Formula & Space group & Case & Functional & Remark & Result \\
\hline
ZrW3Ge2 & I4mm & - & PET-MAD-S 1.6 (machine-learned potential) & doubtful: it relaxed to a cell whose proportions differ from the given one's by over 8% & volume per atom 16.6 Å³ per atom \\
3C-silicon carbide & - & substitutional B impurity at the C site adjacent to a substitutional Al impurity at the Si site & hybrid DFT (HSE06) & - & association energy (positive means attraction) for Fermi level in the middle of the gap -0.12 eV; association energy (positive means attraction) for Fermi level at the conduction band minimum -1.03 eV \\
SrMn(SeO4)2 & No. 148 & (2-1-112) surface, terminated by 2 O (out of SrMn(SeO4)2) over SrMnSe2O6 (out of SrMn(SeO4)2) and SrMn(SeO4)2, from the bulk band edges & r2SCAN+U & - & surface ionization potential 7.07 eV \\
La2Zr2O7 & Cmc21 & - & DFT (r2SCAN) & - & m$_{e}$* 1.60 m_0 \\
amorphous Ta71Ge5Te24 oxide & - & - & r2SCAN+rVV10 & a learned potential made the glass & average Ge Born effective charge Z* 4.13 e; average O Born effective charge Z* -2.40 e; average Ta Born effective charge Z* 6.20 e; average Te Born effective charge Z* 4.42 e \\
rhombohedral CaCrF$_{6}$ & R-3m & in the unit cell of SrCrF$_{6}$ & MACE-MPA-0 (machine-learned potential) & - & lowest zone-centre optic mode frequency (negative when imaginary) -144.1 cm^-1 \\
orthorhombic W$_{2}$C (tungsten semicarbide) & Pnnm & - & DFT (r2SCAN) & - & unscreened Drude plasma frequency ħω_p 6.34 eV; minimum principal-axis bare plasma energy ħω_p,min 5.40 eV; plasmonic quality factor −ε$_{1}$/ε$_{2}$ at 633 nm 0.23; α$_{s}$ (opaque sample) 36 %; visible light transmittance of a 10 nm film 24 %; width of the energy range where the principal components of Re ε differ in sign 0.00 eV \\
CaEuH2Cl2 & P4mm & - & DFT (r2SCAN) & - & m$_{e}$* 0.69 m_0 \\
Sr0.5Pb0.5Sn0.5Ti0.5O3/PbTiO3 on PbTiO3(001) & - & - & a dielectric-dependent hybrid + SOC & this method failed a lab check: barrier for electrons & CBO (PbTiO$_{3}$ − Sr$_{0.5}$Pb$_{0.5}$Sn$_{0.5}$Ti$_{0.5}$O$_{3}$) -1.051 eV \\
tetragonal Ba$_{2}$Pt$_{4}$GeAs$_{3}$ & P-4m2 & - & DFT (r2SCAN) & - & interband contribution to ε$_{2}$ at 0.5 eV 63; interband contribution to ε$_{2}$ at 0.75 eV 29; interband contribution to ε$_{2}$ at 1 eV 22; interband contribution to ε$_{2}$ at 1.25 eV 19; interband contribution to ε$_{2}$ at 1.5 eV 16; interband contribution to ε$_{2}$ at 2 eV 11 \\
orthorhombic Cs$_{2}$CaTe$_{2}$ & Ibam & - & r2SCAN+rVV10 shifted to the HSE06 gap & - & refractive index n$_{a}$ at 589 nm 2.10; index of refraction along b at a wavelength of 589 nm 2.08; refractive index along the c axis at 589 nm 2.12 \\
tetragonal FrNa$_{2}$AsS$_{4}$ & I-42m & - & r2SCAN+rVV10 shifted to the HSE06 gap & - & n$_{o}$(589 nm) 2.04; refractive index along the c axis at 589 nm 2.02 \\
CaBeZr2N4 & No. 63 & - & DFT (r2SCAN) & - & magnitude of e²qQ/h at the Be site 0.378 MHz; highest Be NQR frequency 0.192 MHz; zz component of the Zr electric-field-gradient tensor in its principal axis system -2.14 ×10²¹ V/m²; zirconium electric field gradient (EFG) asymmetry parameter 0.75; magnitude of e²qQ/h at the Zr site 9.09 MHz; highest Zr NQR frequency 2.51 MHz \\
full-Heusler Pd$_{2}$MnSb & - & - & DFT (r2SCAN) & - & optical dielectric constant (real part, 633 nm) 2.2; ε$_{2}$ at 633 nm 13 \\
ZrTiTaVN2 & Pma2 & 2 + 2 superlattice & PET-OMat-S (machine-learned potential) & - & B$_{0}$ 203 GPa \\
CsLaNb2O7 & P4/mmm & holes & HSE06 + SOC & - & S at carrier concentration 1e+18 cm⁻³ and T = 900 K 810 μV K⁻¹; S at carrier concentration 1e+19 cm⁻³ and T = 900 K 611 μV K⁻¹; S at carrier concentration 1e+20 cm⁻³ and T = 900 K 413 μV K⁻¹; S at carrier concentration 1e+21 cm⁻³ and T = 900 K 219 μV K⁻¹ \\
Sr5Ag2Sn & I4/mcm & - & DFT (r2SCAN) & - & E$_{f}$ -0.41 eV atom⁻¹ \\
orthorhombic La$_{3}$LuCo$_{4}$Sn$_{2}$ & Amm2 & - & BEEF-vdW & doubtful & volume per atom 21.9 Å³ per atom \\
cubic ZrCoPd$_{2}$ & Fm-3m & - & DFT (r2SCAN) & - & mass per unit volume 9.42 g/cc; energy relative to competing phases 297 meV/atom; E$_{coh}$ per atom 4.99 eV atom⁻¹; DOS at E$_{F}$ 0.75 per eV per atom \\
rhombohedral KV(SO$_{4}$)$_{2}$ & R-3 & - & r2SCAN+U & - & average Bader charge of K 0.91 e; average Bader charge of V 2.08 e; average Bader charge of S 4.10 e; average Bader charge of O -1.40 e \\
KCuPuCl6 & P-1 & - & r2SCAN+U+rVV10 & - & E$_{f}$ -1.79 eV atom⁻¹ \\
LiB13C2 & Imma & C vacancy, in the growth that favours it most & r2SCAN with HSE06 band edges & - & formation energy with the Fermi level at midgap 1.64 eV \\
monoclinic Na$_{2}$MgSiO$_{4}$ & Pc & - & DFT (r2SCAN) & signs depend on the cell's orientation & piezoelectric stress constant (e$_{11}$) -0.82 C/m2; piezoelectric stress constant (e$_{12}$) 0.34 C/m2; piezoelectric stress constant (e$_{13}$) 0.48 C/m2; piezoelectric stress constant (e$_{15}$) 0.11 C/m2; piezoelectric stress constant (e$_{24}$) -0.06 C/m2; piezoelectric stress constant (e$_{26}$) 0.31 C/m2 \\
trigonal ordered GeTe$_{1.75}$Se$_{0.25}$ & P3m1 & - & MACE-MPA-0 (machine-learned potential) & - & E$_{f}$ -0.02 eV atom⁻¹ \\